1. tetragonal manganese platinum germanide (MnPt₆Ge) (space group P4/mmm): r²SCAN formation energy -0.37 eV per atom
2. monoclinic C₁₁H₁₇N₅O₅ (space group C2): r2SCAN+rVV10 shifted to the HSE06 gap onset of direct absorption at 1 per μm 4.27 eV, theoretical onset above band gap 0.23 eV, onset of direct absorption at 10 per μm 4.31 eV, direct absorption at 589 nm 0.00 per μm, efficiency of an ideal solar cell 0.5 μm thick by direct absorption 0.0 %
3. orthorhombic lanthanum zinc oxide (La₂Zn₂O₅) (space group Pnma), magnesium atom occupying a lanthanum lattice site: HSE transition level above valence band (0/-1) 0.02 eV, transition level below conduction band (0/-1) 3.38 eV
4. orthorhombic Ba₂SrIr intermetallic (space group Immm): Ziman's formula (on r2SCAN's electron-phonon coupling, with PBEsol's spin-orbit correction) rise of the phonon-limited resistivity with temperature at 300 K in r2SCAN, with any correction for spin-orbit coupling 0.338 % per K
5. tetragonal CoNi₄Rh₆Be₄Al (space group P4/mmm), double counting: fixed, kelvin: 600: PBEsol+DMFT at 600 K with a fixed double counting magnetic ions' share of the states at the poorer edge of the gap by DMFT, taken as 0 if there is no gap or a wide band sets it 0.00 %
6. Sc5Rh4Si6 (space group Immm): r²SCAN states at the Fermi level 0.45 per eV per atom
7. cubic potassium sodium uranium oxide (K₄NaU₃O₁₂) (space group Im3̄m): r²SCAN mean Bader charge (K) 0.87 e, mean Bader charge (Na) 0.89 e, mean Bader charge (U) 2.98 e, mean Bader charge (O) -1.11 e
8. hexagonal potassium bismuthide (space group P6₃/mmc): r2SCAN+rVV10 shear modulus 7.1 GPa, Young's modulus 17.8 GPa, Poisson ratio 0.26, density 3.07 g/cm³, hydrostatic bulk modulus 12.5 GPa, universal anisotropy index 0.70 [expt.: density = 2.98 g/cm³ (hexagonal, calculated (X-ray) density)]
9. CaFe2O4-type BaGd₂O₄, absolute temperature 300 K: r²SCAN median free path (heat carriers) 29 nm, median speed (heat carriers) 2.4 km/s, median lifetime (heat carriers) 11 ps
10. tetragonal ZrNbSn intermetallic (space group I4/mmm), biaxially strained by +1% in the (110) plane: PBEsol+DMFT largest lasting moment of a d shell in the paramagnet 0.108 μB, largest instantaneous moment of a d shell 1.731 μB, mass enhancement of the quasiparticles 1.063
11. monoclinic vanadium selenide (V₂Se₉) (space group C2/c), (111̄)-oriented surface, top layer Se, then Se and Se: r2SCAN+rVV10 tensile surface stress averaged over directions 0.1 N/m
12. monoclinic ScVO₄ (scandium vanadate) (space group P2/c), -0.8% uniaxial strain parallel to [010]: GGA-PBEsol lowest optical phonon at the zone centre (negative if imaginary) 105.6 cm⁻¹, mean electronic relative permittivity 6.742, long-wavelength refractive index (mean over directions) 2.596
13. tetragonal Cu₃Hg₂Ga₃Ge₄Te₁₆ (space group P4̄): derived from AMSET without the carriers' screening of phonons (r2SCAN's bands fitted to HSE06's, with spin-orbit coupling), and from the phonons' Boltzmann equation (r2SCAN) peak figure of merit with electrons at 600 K for the lattice scaled from 300 K 0.81
14. RuInSn (space group P4/nmm): r²SCAN interband ε2 (0.5 eV) 0.26, interband ε2 (0.75 eV) 0.82, interband ε2 (1 eV) 4.0, interband ε2 (1.25 eV) 9.6, interband ε2 (1.5 eV) 14, interband ε2 (2 eV) 15
15. Li12Ca2La2Te3 (space group P4/nmm), (001) surface: GGA-PBEsol surface energy 0.38 J/m²
16. rhombohedral Sc₄RhPd₂Au intermetallic (space group R3̄m): r²SCAN reflectance (450 nm) 23 %, reflectance (550 nm) 49 %, reflectance (633 nm) 53 %, reflectance (650 nm) 55 %
17. Ba2FeV2O9 (space group P21/m): r2SCAN+U site moments (Fe) 3.35 μB
18. trigonal barium silver cadmium arsenide (Ba₃Ag₂Cd₂As₄) (space group P3̄m1): GGA-PBEsol (remark: without LO-TO splitting) highest zone-center phonon frequency 171 cm⁻¹
19. monoclinic potassium titanium selenide (K₂TiSe₃) (space group C2/c): r2SCAN+rVV10 electron density of states mass 2.8 m_e, effective density of conduction states at 300 K 1.2e+20 per cm³, distance to the next conduction band 0.56 eV, hole mass 0.78 m_e, hole density of states mass 1.9 m_e, effective density of valence states at 300 K 6.7e+19 per cm³
20. monoclinic sodium silver nickel chloride (Na₂Ag₂NiCl₆) (space group C2/m): r2SCAN+U+rVV10 field gradient Vzz (Ni) -2.89 ×10²¹ V/m², field gradient's asymmetry (Ni) 0.01, quadrupole coupling size (Ni) 11.3 MHz, highest NQR line (Ni) 5.67 MHz
21. monoclinic SrAu₂Sn₃ intermetallic (space group C2/m): r²SCAN reflectance (450 nm) 57 %, reflectance (550 nm) 57 %, reflectance (633 nm) 59 %, reflectance (650 nm) 60 %
22. cubic Ca₃AsCl₃ (space group Pm3̄m), chlorine monovacancy: r2SCAN+rVV10 with HSE06 band edges unpaired electrons (charge +1) 0.00, unpaired electrons (charge 0) 1
23. tetragonal barium magnesium germanide (BaMgGe) (space group P4/nmm): r²SCAN rms displacement at 298 K (Ba, c) 0.113 Å, rms displacement at 298 K (Ba, perpendicular to c) 0.108 Å, rms displacement at 298 K (Mg, c) 0.108 Å, rms displacement at 298 K (Mg, perpendicular to c) 0.105 Å, rms displacement at 298 K (Ge, c) 0.105 Å, rms displacement at 298 K (Ge, perpendicular to c) 0.095 Å
24. orthorhombic magnesium tin sulfide (Mg₂SnS₄) (space group Pnma): TASK theoretical excess of the least direct gap over the band gap in TASK 0.15 eV